DFT results

When conduction-band electrons in NbSiAs (P4/nmm) is calculated with HSE06 + SOC, the highest power factor over relaxation time (300 K) is 11 ×10¹⁰ W/(m K² s), the highest power factor over relaxation time (600 K) is 16 ×10¹⁰ W/(m K² s) and the highest power factor over relaxation time (900 K) is 16 ×10¹⁰ W/(m K² s). We ran SevenNet-l3i5 (machine-learned potential) on Na$_{2}$Sc$_{2}$As$_{2}$O (I4/mmm) and found that its volume is 20.1 Å³ per atom. When La2MnN3 (Immm) is calculated with hybrid DFT (HSE06), the electronic permittivity is 10.1, the refractive index is 3.17, the birefringence is 0.771, the reflectance below the gap is 0.271 and the electronic polarisability is 16.4 Å³ per formula unit. Measurements on NaAlSiO4 (nepheline, P63) find a density of 2.6 g/cm³. When orthorhombic carnegieite NaAlSiO$_{4}$ is calculated with DFT (r2SCAN), the energy above hull is 0.0 meV/atom, the cohesive energy is 5.93 eV/atom and the density is 2.55 g/cm³.